DFT results

[r²SCAN] orthorhombic Ag₃GaAl₂ [#59]: interband ε2 (0.5 eV) = 95, interband ε2 (0.75 eV) = 57, interband ε2 (1 eV) = 49, interband ε2 (1.25 eV) = 51, interband ε2 (1.5 eV) = 42, interband ε2 (2 eV) = 31
[r²SCAN] hexagonal Zr₆GaSn₂ [#189]: interband ε2 (0.5 eV) = 41, interband ε2 (0.75 eV) = 24, interband ε2 (1 eV) = 19, interband ε2 (1.25 eV) = 29, interband ε2 (1.5 eV) = 35, interband ε2 (2 eV) = 16
[r²SCAN] cubic La₆Mg₂₃Sb [#225]: interband ε2 (0.5 eV) = 87, interband ε2 (0.75 eV) = 73, interband ε2 (1 eV) = 47, interband ε2 (1.25 eV) = 35, interband ε2 (1.5 eV) = 30, interband ε2 (2 eV) = 19
[r²SCAN] monoclinic Sc₃Ir₇P₄ [#12]: interband ε2 (3 eV) = 17, interband ε2 (5 eV) = 11
[r²SCAN] hexagonal BaIrO₃ [#186]: interband ε2 (0.5 eV) = 0.41, interband ε2 (0.75 eV) = 0.07, interband ε2 (1 eV) = 0.07, interband ε2 (1.25 eV) = 0.21, interband ε2 (1.5 eV) = 0.16, interband ε2 (2 eV) = 0.07
[r²SCAN] Ca2AgAu4Zn3 [P-4m2]: interband ε2 (0.5 eV) = 119, interband ε2 (0.75 eV) = 65, interband ε2 (1 eV) = 40, interband ε2 (1.25 eV) = 23, interband ε2 (1.5 eV) = 15, interband ε2 (2 eV) = 7.6
[r²SCAN] SrCuS2 [P4/nmm]: interband ε2 (3 eV) = 0.96, interband ε2 (5 eV) = 7.6
[r²SCAN] tetragonal Sr₂Zn₅Al₃ [#115]: interband ε2 (0.5 eV) = 67, interband ε2 (0.75 eV) = 42, interband ε2 (1 eV) = 27, interband ε2 (1.25 eV) = 16, interband ε2 (1.5 eV) = 18, interband ε2 (2 eV) = 21
[r²SCAN] tetragonal Mg₂HfRh₄Sn [#123]: interband ε2 (0.5 eV) = 42, interband ε2 (0.75 eV) = 27, interband ε2 (1 eV) = 25, interband ε2 (1.25 eV) = 25, interband ε2 (1.5 eV) = 22, interband ε2 (2 eV) = 20
[r²SCAN] orthorhombic Ni₂InAs [#57]: interband ε2 (0.5 eV) = 105, interband ε2 (0.75 eV) = 43, interband ε2 (1 eV) = 28, interband ε2 (1.25 eV) = 21, interband ε2 (1.5 eV) = 19, interband ε2 (2 eV) = 15
[r²SCAN] hexagonal SrMgSn [#186]: interband ε2 (3 eV) = 14, interband ε2 (5 eV) = 4.3
[r²SCAN] monoclinic ZrTi₅C₃ [#12]: interband ε2 (3 eV) = 12, interband ε2 (5 eV) = 9.3
[r²SCAN] orthorhombic YZr₂ [#63]: interband ε2 (3 eV) = 15, interband ε2 (5 eV) = 5.8
[r2SCAN+U] CuPt3O6 [Cmmm]: interband ε2 (3 eV) = 8.5, interband ε2 (5 eV) = 6.7
[r²SCAN] monoclinic MgSc₂TaN₄ [#10]: interband ε2 (3 eV) = 5.7, interband ε2 (5 eV) = 4.5
[r²SCAN] monoclinic Hf₄CO [#14]: interband ε2 (3 eV) = 10, interband ε2 (5 eV) = 7.7
[r2SCAN+rVV10] orthorhombic La₄SnTe₂S [#74]: interband ε2 (3 eV) = 6.2, interband ε2 (5 eV) = 8.9
[r²SCAN] monoclinic YNbB₃ [#11]: interband ε2 (3 eV) = 12, interband ε2 (5 eV) = 8.2
[r²SCAN] orthorhombic WMo₁₅ [#65]: interband ε2 (3 eV) = 25, interband ε2 (5 eV) = 21
[r²SCAN] tetragonal Ba₂IrPt₃Sb₄ [#115]: interband ε2 (0.5 eV) = 33, interband ε2 (0.75 eV) = 26, interband ε2 (1 eV) = 24, interband ε2 (1.25 eV) = 25, interband ε2 (1.5 eV) = 20, interband ε2 (2 eV) = 12
[r²SCAN] W2Ni21B6 [Fm-3m]: interband ε2 (0.5 eV) = 84, interband ε2 (0.75 eV) = 67, interband ε2 (1 eV) = 40, interband ε2 (1.25 eV) = 34, interband ε2 (1.5 eV) = 33, interband ε2 (2 eV) = 25
[r²SCAN] orthorhombic Y₂Ag₅Zn₅ [#47]: interband ε2 (3 eV) = 7.8, interband ε2 (5 eV) = 6.3
[r²SCAN] Ce3Ni2Sn7 [Cmmm]: interband ε2 (0.5 eV) = 67, interband ε2 (0.75 eV) = 50, interband ε2 (1 eV) = 45, interband ε2 (1.25 eV) = 35, interband ε2 (1.5 eV) = 27, interband ε2 (2 eV) = 23
[r²SCAN] orthorhombic HfCu₇Al₅ [#44]: interband ε2 (3 eV) = 14, interband ε2 (5 eV) = 8.4
[r²SCAN] triclinic Pd₂Au₆Ga [#2]: interband ε2 (3 eV) = 9.7, interband ε2 (5 eV) = 5.9
[r²SCAN] tetragonal Sr₃YSn₁₂ [#123]: interband ε2 (3 eV) = 7.8, interband ε2 (5 eV) = 5.2
[r²SCAN] orthorhombic SrPdIn₄ [#63]: interband ε2 (3 eV) = 8.6, interband ε2 (5 eV) = 4.1
[r²SCAN] tetragonal Ca₂ScAg₃ [#123]: interband ε2 (0.5 eV) = 95, interband ε2 (0.75 eV) = 35, interband ε2 (1 eV) = 14, interband ε2 (1.25 eV) = 9.0, interband ε2 (1.5 eV) = 8.8, interband ε2 (2 eV) = 7.1
[r²SCAN] MgAu3 [I4/mmm]: interband ε2 (3 eV) = 7.7, interband ε2 (5 eV) = 4.3
[r²SCAN] SrAcZn2 [Fm-3m]: interband ε2 (3 eV) = 5.5, interband ε2 (5 eV) = 3.3
[r²SCAN] monoclinic Ti₂GaSi [#11]: interband ε2 (0.5 eV) = 30, interband ε2 (0.75 eV) = 33, interband ε2 (1 eV) = 28, interband ε2 (1.25 eV) = 26, interband ε2 (1.5 eV) = 21, interband ε2 (2 eV) = 21
[r²SCAN] orthorhombic Pr₃NiGa₁₀ [#47]: interband ε2 (0.5 eV) = 38, interband ε2 (0.75 eV) = 30, interband ε2 (1 eV) = 31, interband ε2 (1.25 eV) = 30, interband ε2 (1.5 eV) = 28, interband ε2 (2 eV) = 27